Simulation summary

Crystal & Symmetry & Theory & Result \\
\hline
Hf5SnSb2 & I4/mcm & SevenNet-l3i5 (machine-learned potential) & conventional cell volume 697.6 Å³; number of atoms in the cell 32 \\
SrPtAgGa2 & P4/nmm & r2SCAN & volume of the unit cell (Z = 2) 207.6 Å³ \\
Ti2MoN3 & Immm & PBE & unit cell volume (Z = 2) 117.0 Å³ \\
BaRh2Si9 & C2/c & r2SCAN & unit-cell volume (Z = 4) 832.3 Å³ \\
LiScO2 & I41/amd & HSE06 & unit cell volume 162.2 Å³; number of atoms in the cell 16; volume per atom 10.14 Å³ \\
SnNbO3F & Cc & HSE06 & conventional cell volume (Z = 4) 357.4 Å³ \\
B4P2AsSb & R3m & PET-OMat-S (machine-learned potential) & cell volume (hexagonal axes, 24 atoms) 333.8 Å³ \\
CaNi2Si2 & I4/mmm & PBEsol & volume of the unit cell (10 atoms) 149.2 Å³ \\